formula & symmetry & method & remark & result \\
\hline
AgPtF$_{6}$ & P-1, #2 & r2SCAN & may be too low, without LO-TO splitting & highest phonon frequency 614 cm-1 \\
cubic strontium fluoride (111) grown on tetragonal Cu$_{2}$HgSiTe$_{4}$(110) & - & r2SCAN+rVV10 with HSE06 band edges & - & valence offset (film less substrate) -5.11 eV; conduction offset (film less substrate) 3.27 eV \\
TlMnVSe$_{3}$ & Cmcm, #63 & r2SCAN & - & field gradient Vzz (V) -4.29 ×10²¹ V/m²; field gradient's asymmetry (V) 0.58; quadrupole coupling size (V) 5.40 MHz; highest NQR line (V) 1.12 MHz \\
cubic spinel ZnGa$_{2}$O$_{4}$ & - & PBE & - & energy of formation -1.75 eV/atom \\